{"compound": "Ga2TlLiCl8", "space_group": "R-3, #148", "method": "r2SCAN+rVV10", "zz component of the Li electric-field-gradient tensor in its principal axis system [×10²¹ V/m²]": -0.011, "asymmetry parameter of the electric field gradient at Li": 0.00, "magnitude of e²qQ/h at the Li site [MHz]": 0.011, "maximum lithium nuclear quadrupole resonance (NQR) frequency [MHz]": 0.006, "zz component of the Tl electric-field-gradient tensor in its principal axis system [×10²¹ V/m²]": 0.25, "asymmetry parameter of the electric field gradient at Tl": 0.00}